Computed values

Q: What does PBEsol give for GeSi$_2$O$_6$ (C2, monoclinic)?
A: The unit cell volume is 234.7 Å³ and the number of atoms in the cell is 18.

Q: What does LDA give for Sn$_2$HfGeAs$_4$ (Cm, monoclinic)?
A: The unit cell volume (Z = 2) is 436.4 Å³.

Q: What does HSE06 give for CaAg$_2$SnS$_4$ (I222, orthorhombic)?
A: The unit cell volume (16 atoms) is 390.5 Å³.

Task: estimate the GFN1-xTB (tight binding) result for InB$_7$N$_8$ (Cmm2, orthorhombic) (remark: doubtful: it relaxed to a cell whose proportions differ from the given one's by over 8%).
Answer: unit cell volume (Z = 2) 362.0 Å³ and volume per atom 11.31 Å³

Task: estimate the PET-OMAD-S (machine-learned potential) result for AgAs$_2$ (Pnnm, orthorhombic) (remark: doubtful: it relaxed to a cell whose proportions differ from the given one's by over 8%).
Answer: unit cell volume (Z = 2) 124.5 Å³ and volume per atom 20.75 Å³

Task: estimate the r2SCAN result for YScPt (P4/nmm, tetragonal).
Answer: unit cell volume 139.2 Å³ and number of atoms in the cell 6

Task: estimate the PBEsol result for In$_2$Al$_3$P$_5$ (I$\bar{4}$m2, tetragonal).
Answer: unit cell volume 445.7 Å³ and number of formula units Z 2

Q: What does AM05 give for Ta2NbV2N5 (P3m1)?
A: The unit cell volume is 97.66 Å³ and the number of atoms in the cell is 10.

Q: What does r2SCAN give for Al$_5$NAs$_2$PSb (Cm, monoclinic)?
A: The unit cell volume (Z = 2) is 406.4 Å³.

Q: What does HISS give for Ta3RhPt2 (P4/mmm)?
A: The unit cell volume (6 atoms) is 94.43 Å³.

Task: estimate the r2SCAN+rVV10 result for As$_2$Se$_3$ (P$\bar{3}$m1, trigonal).
Answer: unit cell volume 116.8 Å³, number of formula units Z 1 and volume per atom 23.35 Å³

Task: estimate the PBE result for HfNbC$_2$ (Pmmn, orthorhombic).
Answer: unit cell volume (Z = 2) 94.82 Å³

Task: estimate the r2SCANh result for B1 BaO.
Answer: unit cell volume (8 atoms) 169.5 Å³

Q: What does r2SCAN give for Hf$_2$ZrAl$_3$ (Cmmm, orthorhombic)?
A: The unit cell volume (Z = 2) is 225.7 Å³ and the volume per atom is 18.81 Å³.

Task: estimate the SevenNet-0 (machine-learned potential) result for Ba$_3$Zr$_2$Te$_7$ (I4/mmm, tetragonal).
Answer: unit cell volume (Z = 2) 905.3 Å³

Q: What does r2SCAN give for La3Y3P2S4 (Cm)?
A: The unit cell volume is 575.5 Å³ and the number of atoms in the cell is 24.